{"formula": "Li4GeO4", "sg": "Cmcm", "xc": "rigid-ion Morse (force field)", "volume of the conventional unit cell (36 atoms) [Å³]": 353.1}